First-principles data

monoclinic ZrO2 in P21/c, Al on Zr's site next to La on Zr's site / r2SCAN / metastable transition level above valence band (-1/-2) 0.90 eV